DFT results

Crystal, Symmetry, Functional, Remark, Bulk over shear modulus, Longitudinal sound speed [km/s], Transverse sound speed [km/s], Mean sound speed [km/s], Debye temperature [K], Minimum lattice thermal conductivity [W/(m K)]
C16H12K2O6, P21/c, r2SCAN+rVV10, -, 2.50, 4.71, 2.41, 2.70, 367, 1.1
InTe3, Cmcm, r2SCAN+rVV10, "metallic, and in good metals electrons carry most of the heat", 2.71, 2.96, 1.47, 1.65, 157, 0.33
Zn2GeSiP4, I-4, DFT (r2SCAN), -, 1.55, 6.60, 3.88, 4.31, 477, 1.1
RbErS2, R-3m, r2SCAN+rVV10, -, 1.59, 4.32, 2.53, 2.80, 280, 0.59
MgZr6Al, P4/mmm, DFT (r2SCAN), "metallic, and in good metals electrons carry most of the heat", 1.79, 5.27, 2.99, 3.32, 354, 0.80
SrZrN2, P4/nmm, DFT (r2SCAN), -, 2.68, 5.87, 2.93, 3.29, 380, 0.99
Pd4Cu3Al2, P-3m1, DFT (r2SCAN), "metallic, and in good metals electrons carry most of the heat", 2.87, 5.22, 2.55, 2.86, 359, 1.0
PtCu2Zn, P4/mmm, DFT (r2SCAN), "metallic, and in good metals electrons carry most of the heat", 2.48, 4.71, 2.41, 2.70, 343, 0.97
MgCuP, Pnma, DFT (r2SCAN), -, 1.83, 6.25, 3.51, 3.91, 475, 1.2
La2NTe, Cccm, r2SCAN+rVV10, -, 1.70, 3.72, 2.14, 2.37, 232, 0.48
K2Hf3OF12, R-3m, DFT (r2SCAN), -, 1.66, 4.48, 2.59, 2.87, 360, 0.95
MoMn4Ir, F-43m, DFT (r2SCAN), "metallic, and in good metals electrons carry most of the heat", 1.64, 5.36, 3.11, 3.45, 440, 1.2
Sr3Ru2O9, P-1, DFT (r2SCAN), -, 1.86, 4.01, 2.24, 2.49, 309, 0.82
YPdB4, I4/mmm, DFT (r2SCAN), "metallic, and in good metals electrons carry most of the heat", 1.64, 7.59, 4.40, 4.88, 654, 1.8
Y6Ru5Rh, Immm, DFT (r2SCAN), "metallic, and in good metals electrons carry most of the heat", 2.34, 4.81, 2.51, 2.81, 310, 0.75
SrCa2YS4, P2/m, DFT (r2SCAN), "metallic, and in good metals electrons carry most of the heat", 1.48, 6.11, 3.64, 4.03, 419, 0.91